Sr<sub>2</sub>AgAuO<sub>4</sub> [C2/m], (100)-plane biaxial strain: +1%, cell clamped out of plane; DFT (r2SCAN) (remark: without LO-TO splitting); highest-frequency Γ mode without LO–TO splitting 545 cm^-1